First-principles data

1. monoclinic Cd3Al2GaBi3Te3 in Cm: PBEsol unit-cell volume 790.5 Å³, number of atoms in the cell 24
2. orthorhombic La2Ag2AlInGa4 in Pmm2: r²SCAN unit cell volume 214.6 Å³, number of formula units Z 1
3. rhombohedral NaLaTi2O6 in R3: r²SCAN conventional cell volume (hexagonal axes, Z = 3) 346.8 Å³
4. monoclinic In2GaAl5N8 in Cm: PBEsol unit cell volume 375.0 Å³, number of formula units Z 2
5. monoclinic Zr2Ti3N5 in C2/m: r²SCAN unit cell volume 212.8 Å³, number of formula units Z 2
6. TiRhPt6BeSi in Cmmm: r²SCAN cell volume (Z = 4) 572.8 Å³
7. hexagonal PbZnBiBr in P-6m2: rev-vdW-DF2 volume of the unit cell 237.0 Å³, number of atoms in the cell 8
8. orthorhombic CaUO3 in Pmma: r2SCAN+U cell volume (Z = 2) 156.6 Å³
9. AgZn2GaTe4 in I-42m: SG4 unit cell volume 460.3 Å³, number of formula units Z 2
10. rhombohedral Zr3Te5Se in R3: HSE06+D3(BJ) unit-cell volume (hexagonal axes, 27 atoms) 736.0 Å³
11. orthorhombic CaY2Mg2 in Cmcm: r²SCAN unit cell volume (Z = 4) 603.2 Å³, volume per atom 30.16 Å³
12. hexagonal AlTcI3Cl4 in P63mc: r2SCAN+rVV10 unit-cell volume 528.5 Å³, number of formula units Z 2